DFT results

Y2NbRu5B2 (P4/mbm) / DFT (r2SCAN) / resistivity × MFP, worst axis: 20.8 ×10⁻¹⁶ Ω m²